Simulation summary

| crystal | symmetry | method | result |
|---|---|---|---|
| CaZn2O3 (calcium zinc oxide) | No. 156 | DFT (r2SCAN) | volume of the conventional unit cell (Z = 2) 164.0 Å³; volume per atom 13.66 Å³ |
| intermetallic Mg2RhAl3 | No. 166 | hybrid DFT (HSE06) | cell volume (hexagonal axes) 300.5 Å³; number of formula units Z 3 |
| orthorhombic SiS2 | - | PET-MAD-S 1.6+D3(BJ) (machine-learned potential) | volume of the unit cell 295.7 Å³; number of atoms in the cell 12; volume per atom 24.64 Å³ |
| HfSnSi2O8 | No. 119 | MACE-MPA-0 (machine-learned potential) | cell volume V (Z = 2) 263.7 Å³; volume per atom 10.99 Å³ |
| C12H2F8N2S4 | No. 14 | r²SCAN+rVV10 | cell volume (56 atoms) 707.8 Å³; volume per atom 12.64 Å³ |
| intermetallic Ba2Sn2Bi | No. 65 | DFT (r2SCAN) | cell volume V (10 atoms) 370.2 Å³ |
| Nb2Mo2Se5Te3 | Pm | r²SCAN+D3(BJ) | unit cell volume 278.0 Å³; number of formula units Z 1 |
| Sn5SSe4 | C2/m | r²SCAN+rVV10 | cell volume V (20 atoms) 524.8 Å³; volume per atom 26.24 Å³ |
| Pt5GeP | No. 123 | DFT (PBEsol) | volume of the conventional unit cell 105.7 Å³; number of formula units Z 1 |
| BaMg2Si2 (barium magnesium silicide) | No. 139 | DFT (r2SCAN) | unit cell volume (10 atoms) 238.7 Å³ |
| PbHg3Te4 (lead mercury telluride) | No. 121 | hybrid DFT (HSE06) | volume of the unit cell 616.0 Å³; number of atoms in the cell 16; volume per atom 38.50 Å³ |
| hexagonal close-packed Sn | - | PET-OMAD-S (machine-learned potential) | unit cell volume (2 atoms) 52.50 Å³; volume per atom 26.25 Å³ |
| ZrTi3Ni4In2Sb2 | No. 5 | hybrid DFT (HSE06) | volume of the conventional unit cell 419.2 Å³; number of atoms in the cell 24; volume per atom 17.47 Å³ |
| BaNiTiO4 (barium nickel titanium oxide) | No. 139 | r²SCAN+U | conventional cell volume (Z = 20) 1676 Å³ |
| intermetallic Y6IrAl | No. 26 | DFT (r2SCAN) | volume of the conventional unit cell (16 atoms) 456.8 Å³; volume per atom 28.55 Å³ |
| CsAuO2 (cesium gold oxide) | No. 63 | DFT (PBE) | unit cell volume 423.0 Å³; number of formula units Z 4 |